Mg3NF3(100) (Pm-3m) contacted by MnPt(001) (P4/mmm) / r2SCAN+rVV10 with HSE06 band edges (remark: this method failed a lab check: a barrier's change between two metals on one substrate) / φ_Bn 2.95 eV / φ_Bp 2.54 eV
AlAu5Cu4 (No. 123) / r2SCAN / absorption cross section per unit volume of a small sphere in water from 400 to 700 nm 25 μm²/μm³ / absorption cross section per unit volume of a small sphere in water from 700 to 1350 nm 1.5 μm²/μm³
BeCu2SiTe4 (No. 7) / r2SCAN / theoretical direct band gap 1.10 eV
Cr4V3Nb (No. 123) / r2SCAN / resistivity–mean free path product along the worst axis 7.55 ×10⁻¹⁶ Ω m² / spin polarisation of the current -22 %
Al24Pt9La4 (No. 2) / r2SCAN / La 5d orbital occupancy per atom 2.6 / normalized first moment of the occupied La 5d projected density of states about E_F -2.53 eV / La 4f orbital occupancy per atom 0.2 / normalized first moment of the occupied La 4f projected density of states about E_F -2.02 eV / Pt 5d orbital occupancy per atom 9.0 / normalized first moment of the occupied Pt 5d projected density of states about E_F -4.39 eV
V2SrSbO8 (No. 12) / r2SCAN+U / magnetic moment per atom 0.00 μB per atom
NpLa2K3S6 (No. 12) / r2SCAN+rVV10 / electric field gradient V_zz at La 5.95 ×10²¹ V/m² / η of the EFG at La 0.05 / La quadrupolar coupling magnitude 29.6 MHz / highest-frequency La NQR line 6.35 MHz
Rh2LaGeSi (No. 107) / r2SCAN / avg. Bader charge (La) 1.57 e / avg. Bader charge (Rh) -0.83 e / avg. Bader charge (Ge) -0.23 e / avg. Bader charge (Si) 0.31 e
BZT (Ta2ZnBa3O9) / r2SCAN / u_rms of Ba along c at 298 K 0.077 Å / square root of the mean-square displacement (MSD) of Ba along an axis normal to c at 298 K 0.077 Å / u_rms of Zn along c at 298 K 0.080 Å / square root of the mean-square displacement (MSD) of Zn along an axis normal to c at 298 K 0.079 Å / u_rms of Ta along c at 298 K 0.053 Å / square root of the mean-square displacement (MSD) of Ta along an axis normal to c at 298 K 0.056 Å
Pt3Ca2O8 (No. 166), at 600 K / r2SCAN / phonon frequency below which 50% of the heat is carried 67 cm^-1 / phonon frequency below which 90% of the heat is carried 172 cm^-1
hexagonal GaN, complex formed by B substituting for Ga and C substituting for N / HSE06 (remark: B_Ga–C_N(+3) has rearranged away from the named sites) / (3+/0) transition level above the valence band 0.71 eV / (3+/0) transition level below the conduction band 2.48 eV
ordered Cs0.5Li0.5ZnH3 (No. 15) / r2SCAN / electric field gradient V_zz at Cs -3.36 ×10²¹ V/m² / η of the EFG at Cs 0.70 / Cs quadrupolar coupling magnitude 0.279 MHz / highest-frequency Cs NQR line 0.057 MHz / electric field gradient V_zz at Li -0.099 ×10²¹ V/m² / η of the EFG at Li 0.64
Ti4NiZn (P4/mmm) / r2SCAN / CIE L* 81 / a* -5 / CIELAB yellow-blue coordinate b* 9 / colour coordinate C* (CIELAB) 10
SrAg2Se2 (P-3m1) / r2SCAN with spin–orbit coupling (remark: The undoped crystal's own electrons and holes change the coefficient by 10 μV/K or more up to 10¹⁸ per cm³ at 900 K, and the second set's often at heavier doping and lower temperature too. Those values hang on the gap, and on giving electrons and holes the same relaxation time. r2SCAN usually makes a gap too narrow. HSE06 gives these bands a gap of 1.39 eV) / undoped Seebeck coefficient at 600 K -591 uV/K / undoped Seebeck coefficient at 900 K -388 uV/K
ZnNiCa (No. 12) / r2SCAN / Fermi-level density of states 0.53 per eV per atom
high-pressure orthorhombic FeP4 / r2SCAN / convex hull distance ΔE_hull 27 meV/atom / cohesive energy 3.97 eV per atom / density 4.24 g/cc; vs experimental value: density 4.22 g/cm³ (orthorhombic high-pressure (p), 298 K, X-ray density)